DFT results

| Crystal | Symmetry | Theory | Result |
|---|---|---|---|
| La2CoGaBi | P4/mmm | r2SCAN+rVV10 | minimum Co–Ga interatomic distance 2.31 Å; minimum La–Co interatomic distance 2.64 Å; minimum La–Bi interatomic distance 3.50 Å |
| CaCo3P2 | C2/m | r2SCAN meta-GGA | minimum Co–P interatomic distance 2.18 Å; minimum Ca–P interatomic distance 2.95 Å |
| Mg4NiPt3 | I4/mmm | r2SCAN meta-GGA | minimum Mg–Ni interatomic distance 2.69 Å; minimum Mg–Pt interatomic distance 2.69 Å |
| CoPt9In2 | P4/mmm | r2SCAN meta-GGA | minimum Co–Pt interatomic distance 2.72 Å; nearest-neighbour spacing d(Pt–Pt) 2.72 Å; minimum Pt–In interatomic distance 2.80 Å |
| Ni2In2Ga | Immm | r2SCAN meta-GGA | minimum Ni–Ga interatomic distance 2.36 Å; minimum Ni–In interatomic distance 2.75 Å |
| PbMgI4 | C2/m | r2SCAN+rVV10 | minimum Mg–I interatomic distance 2.93 Å; minimum Pb–I interatomic distance 3.20 Å |
| Cs6Au5I | C2/m | r2SCAN meta-GGA | minimum Cs–Au interatomic distance 3.58 Å; minimum Cs–I interatomic distance 3.79 Å |
| Hf4TiC5 | I4/m | r2SCAN meta-GGA | minimum Ti–C interatomic distance 2.26 Å; minimum Hf–C interatomic distance 2.28 Å |
| Ga3SiCN3 | Pm | r2SCAN meta-GGA | minimum Si–N interatomic distance 1.79 Å; minimum Si–C interatomic distance 1.87 Å; minimum Ga–N interatomic distance 1.92 Å |
| Cs3PrTb2S6 | C2/m | r2SCAN+rVV10 | minimum Tb–S interatomic distance 2.78 Å; minimum Pr–S interatomic distance 2.87 Å; minimum Cs–S interatomic distance 3.43 Å |
| BaZn3 | Pmmn | r2SCAN meta-GGA | nearest-neighbour spacing d(Zn–Zn) 2.58 Å; minimum Ba–Zn interatomic distance 3.45 Å |
| Rb2TeOF4 | Cmcm | r2SCAN meta-GGA | minimum Te–O interatomic distance 1.79 Å; minimum Te–F interatomic distance 2.08 Å; minimum Rb–F interatomic distance 2.74 Å |
| Fr2TbAgBr6 | Fm-3m | r2SCAN+rVV10 | minimum Tb–Br interatomic distance 2.78 Å; minimum Ag–Br interatomic distance 2.82 Å; minimum Fr–Br interatomic distance 3.96 Å |
| Zr6FeBi2 | P-62m | r2SCAN meta-GGA | minimum Zr–Fe interatomic distance 2.63 Å; minimum Zr–Bi interatomic distance 3.06 Å |
| CaAg2ZnIn | Imm2 | r2SCAN meta-GGA | minimum Ag–Zn interatomic distance 2.53 Å; minimum Zn–In interatomic distance 2.74 Å; minimum Ca–Zn interatomic distance 3.23 Å |
| PaGeSe3 | Pmc21 | r2SCAN+rVV10 | minimum Ge–Se interatomic distance 2.50 Å; minimum Pa–Se interatomic distance 2.87 Å |
| Tl3PbNi2F9 | P-3m1 | r2SCAN+U | minimum Ni–F interatomic distance 1.98 Å; minimum Pb–F interatomic distance 2.42 Å; minimum Tl–F interatomic distance 2.85 Å |
| Y8GaGe3Se4 | R-3m | r2SCAN+rVV10 | minimum Y–Ge interatomic distance 2.85 Å; minimum Y–Ga interatomic distance 2.89 Å; minimum Y–Se interatomic distance 2.94 Å |
| Sr2ZrGeO6 | Fm-3m | r2SCAN meta-GGA | minimum Ge–O interatomic distance 1.89 Å; minimum Zr–O interatomic distance 2.07 Å; minimum Sr–O interatomic distance 2.80 Å |
| WCoIr2 | Amm2 | r2SCAN meta-GGA | minimum Co–Ir interatomic distance 2.62 Å; minimum W–Ir interatomic distance 2.63 Å; nearest-neighbour spacing d(Ir–Ir) 2.66 Å |
| LaRhPtAl2 | P4/nmm | r2SCAN meta-GGA | minimum Rh–Al interatomic distance 2.47 Å; minimum Pt–Al interatomic distance 2.53 Å; minimum La–Rh interatomic distance 3.25 Å |
| Al4TiO8 | C2/m | r2SCAN meta-GGA | minimum Al–O interatomic distance 1.75 Å; minimum Ti–O interatomic distance 1.93 Å |
| Ba2Mg6Sn3 | P-62m | r2SCAN meta-GGA | minimum Mg–Sn interatomic distance 2.87 Å; minimum Ba–Sn interatomic distance 3.70 Å |
| Ba5Al5Sn | P-6m2 | r2SCAN meta-GGA | nearest-neighbour spacing d(Al–Al) 2.71 Å; minimum Ba–Al interatomic distance 3.50 Å; minimum Ba–Sn interatomic distance 3.50 Å |